DFT results

1. Sr3W2O9 (C2/c), Sr 3d5/2 core level: HSE06 core-electron binding energy (CEBE) measured from the VB top 129.58 eV
2. melilite-type Sr₂MgGe₂O₇, Sr 3d5/2 core-level photoemission: HSE06 core-electron binding energy (CEBE) measured from the VB top 129.29 eV
3. YAG (Y3Al5O12) (Ia-3d), O 1s core level: HSE06 core-electron binding energy (CEBE) measured from the VB top 526.58 eV
4. 2H-YCuO₂ (P6₃/mmc), Cu 2p core-level photoemission, reference: copper, in space group 225: r2SCAN core-electron binding energy (CEBE) measured from the VB top 932.08 eV, ΔBE -0.62 eV, initial-state BE shift -1.88 eV, final-state screening contribution to the chemical shift 1.27 eV
5. α-Zn₃V₂O₈, V 2p core-level photoemission, reference: vanadium, in space group 229: r2SCAN core-electron binding energy (CEBE) measured from the VB top 514.43 eV, ΔBE 2.33 eV, initial-state BE shift 0.65 eV, final-state screening contribution to the chemical shift 1.68 eV
6. Ca2PO3N (Pnma), Ca 2p3/2 core level: HSE06 core-electron binding energy (CEBE) measured from the VB top 344.15 eV
7. AsS₂ (P2₁), As 3d core-level photoemission, reference: arsenic, in space group 166: r2SCAN core-electron binding energy (CEBE) measured from the VB top 41.88 eV, ΔBE 0.18 eV, initial-state BE shift -0.47 eV, final-state screening contribution to the chemical shift 0.65 eV
8. stibnite Sb₂S₃ (Pnma), S 2p core-level photoemission, reference: 2H-TaS2, in space group 194: r2SCAN core-electron binding energy (CEBE) measured from the VB top 160.73 eV, ΔBE -0.08 eV, initial-state BE shift -0.10 eV, final-state screening contribution to the chemical shift 0.01 eV